Calculated properties

Rb₅PdAs₂ in P6₃/mmc; r²SCAN+rVV10; volume of the unit cell (Z = 2): 590.2 Å³
Hf₂ZrC₂ in C2/m; DFT-r2SCAN; volume of the unit cell: 303.8 Å³; number of atoms in the cell: 20; volume per atom: 15.19 Å³
CdHgSe₂ in R3m; PET-MAD-S 1.6 (machine-learned potential); volume of the unit cell (hexagonal axes): 351.9 Å³; number of atoms in the cell: 12; volume per atom: 29.32 Å³
MgZn₃S₂Te₂ in C2; DFT-HSE06; volume of the unit cell: 399.4 Å³; number of formula units Z: 2